Calculated properties

monoclinic Pd2Pt3Sb2 [#12] | r²SCAN | plasma frequency: 4.23 eV | rms Fermi velocity: 5.55 ×10⁵ m/s | resistivity times mean free path: 16.1 ×10⁻¹⁶ Ω m² | lowest plasma frequency: 3.54 eV | highest plasma frequency: 4.83 eV | resistivity times mean free path along best axis: 12.6 ×10⁻¹⁶ Ω m²
hexagonal CaYTe2 [#194] | r2SCAN+rVV10 | density: 5.26 g/cm³ | energy above competing phases: 60 meV/atom | cohesive energy: 4.58 eV/atom | states at Fermi level: 0.31 per eV per atom
tetragonal Ni3CuAl4 [#123] | r²SCAN | states at the Fermi level per eV per atom of its element (Ni 3d): 0.40 | states at the Fermi level per eV per atom of its element (Cu 3d): 0.052 | states at the Fermi level per eV per atom of its element (Al 3p): 0.21
blue vitriol (CuSO4·5H2O) | r2SCAN+U+rVV10 | field gradient Vzz (S): 0.90 ×10²¹ V/m² | field gradient's asymmetry (S): 0.48 | quadrupole coupling size (S): 1.51 MHz | highest NQR line (S): 0.781 MHz
CaTe3O8 [C2/c] | HSE06 | calculated least direct gap: 3.77 eV | calculated band gap with spin-orbit coupling: 3.65 eV
paraelectric LiNbO3 [#167] | r²SCAN | electron density of states mass: 2.5 m_e | effective density of conduction states at 300 K: 1e+20 per cm³ | distance to the next conduction band: 0.00 eV | hole mass: 2.7 m_e | hole density of states mass: 7.6 m_e | effective density of valence states at 300 K: 5.2e+20 per cm³
monoclinic Mn2GeCl6 [#12] | r2SCAN+U+rVV10 | hole mass (at 18° from the normal to the ab plane): 1.7 m_e | hole mass (along b): 3.1 m_e | hole mass (at 18° from a): 25 m_e
monoclinic La2ScRhO6 [#14], mobile electrons | HSE06 with spin–orbit coupling | Seebeck coefficient at 600 K (doping 1e+18 per cm³): -734 μV/K | Seebeck coefficient at 600 K (doping 1e+19 per cm³): -536 μV/K | Seebeck coefficient at 600 K (doping 1e+20 per cm³): -341 μV/K | Seebeck coefficient at 600 K (doping 1e+21 per cm³): -158 μV/K
Li2CeBr6 [P-31c] | r2SCAN+rVV10 | distance to the next valence band: 0.00 eV
tetragonal SrRhO3 [#140] | r²SCAN | states at the Fermi level: 0.33 per eV per atom
ZrNbPd [P4/nmm] | r²SCAN | resistivity times mean free path along worst axis: 14.9 ×10⁻¹⁶ Ω m²
orthorhombic NiCuSn2 [#51] | r²SCAN | reflectance (450 nm): 59 % | reflectance (550 nm): 60 % | reflectance (633 nm): 65 % | reflectance (650 nm): 66 %